Computed values

## AgTl2TaO4 (Cm), on the lattice of KTl2TaO4
HSE06 results
average nearest-neighbor distance: 2.101 angstrom
Ag-site bond length averaged over the 4 nearest neighbours: 2.461 angstrom

## (110) AgMg2Y surface (F-43m), thickness t = 7.4 Å
r²SCAN results
average nearest-neighbor distance: 2.930 angstrom
separation of the film's two opposite outermost atomic planes: 6.055 angstrom
minimum interatomic distance: 2.875 angstrom

## Se8TaTi3 (P-3m1), constrained to the Hf3TaSe8 lattice
r2SCAN+rVV10 results
average nearest-neighbor distance: 2.600 angstrom
Ti-site bond length averaged over the 6 nearest neighbours: 2.589 angstrom

## (10-10) CoGeMn surface (P-62m), thickness t = 15.8 Å
PBEsol results
average nearest-neighbor distance: 2.372 angstrom
separation of the film's two opposite outermost atomic planes: 14.43 angstrom
minimum interatomic distance: 2.284 angstrom

## ordered In0.8Ga0.2P0.2As0.8 (R3m), (0001) in-plane biaxial strain of +4.5%, no out-of-plane cell relaxation
r²SCAN results
average nearest-neighbor distance: 2.620 angstrom
shortest Ga–X distance (X in the first shell): 2.393 angstrom
distance from gallium to the furthest atom in its first coordination sphere: 2.656 angstrom

## (100) ordered W0.5Mo0.5C surface (Imm2), thickness t = 7.2 Å
r²SCAN results
average nearest-neighbor distance: 2.114 angstrom
separation of the film's two opposite outermost atomic planes: 5.637 angstrom
minimum interatomic distance: 2.032 angstrom

## SeSnZn (R3m), constrained to the HgSnSe lattice
PBEsol results
average nearest-neighbor distance: 2.760 angstrom
Zn-site bond length averaged over the 8 nearest neighbours: 3.640 angstrom

## CoCuO2 (P-1), constrained to the CuMnO2 lattice
PBEsol results
average nearest-neighbor distance: 1.909 angstrom
Co-site bond length averaged over the 4 nearest neighbours: 1.933 angstrom

## C4Mo3Ti (Cmmm), constrained to the Nb3TiC4 lattice
PBEsol results
average nearest-neighbor distance: 2.202 angstrom
Mo-site bond length averaged over the 6 nearest neighbours: 2.210 angstrom

## (110) Cu7Rh3 surface (C2/m), thickness t = 10.5 Å
r²SCAN results
average nearest-neighbor distance: 2.512 angstrom
separation of the film's two opposite outermost atomic planes: 9.585 angstrom
minimum interatomic distance: 2.476 angstrom

## TiN (titanium mononitride), (111) in-plane biaxial strain of +2.4%, no out-of-plane cell relaxation
r²SCAN results
average nearest-neighbor distance: 2.150 angstrom
shortest Ti–X distance (X in the first shell): 2.150 angstrom
distance from titanium to the furthest atom in its first coordination sphere: 2.150 angstrom

## ordered Sn0.75Si0.25O2 (Cmmm), constrained to the Sn3GeO8 lattice
r²SCAN results
average nearest-neighbor distance: 1.930 angstrom
Si-site bond length averaged over the 6 nearest neighbours: 1.849 angstrom

## Ca2Ta2O7 (calcium pyrotantalate) (Fd-3m), uniaxial [111] strain of -4.5%, laterally clamped
r²SCAN results
average nearest-neighbor distance: 2.020 angstrom
shortest O–X distance (X in the first shell): 1.929 angstrom
distance from oxygen to the furthest atom in its first coordination sphere: 2.235 angstrom

## ordered Sc0.75Ga0.25N (I4/mmm), constrained to the Sc3InN4 lattice
HSE06 results
average nearest-neighbor distance: 2.259 angstrom
Ga-site bond length averaged over the 6 nearest neighbours: 2.260 angstrom

## ordered Sc0.5Al0.5N (R-3m), (0001) in-plane biaxial strain of +3%, no out-of-plane cell relaxation
r²SCAN results
average nearest-neighbor distance: 2.171 angstrom
shortest Al–X distance (X in the first shell): 2.127 angstrom
distance from aluminum to the furthest atom in its first coordination sphere: 2.147 angstrom

## Si2CGe (Pmc21), -1.5% biaxial strain in the (100) plane, other dimensions held
r²SCAN results
average nearest-neighbor distance: 2.017 angstrom
shortest C–X distance (X in the first shell): 1.895 angstrom
distance from carbon to the furthest atom in its first coordination sphere: 1.979 angstrom

## Al2CoGa (Cmcm), (010) in-plane biaxial strain of -3%, no out-of-plane cell relaxation
r²SCAN results
average nearest-neighbor distance: 2.404 angstrom
shortest Al–X distance (X in the first shell): 2.384 angstrom
distance from aluminum to the furthest atom in its first coordination sphere: 2.384 angstrom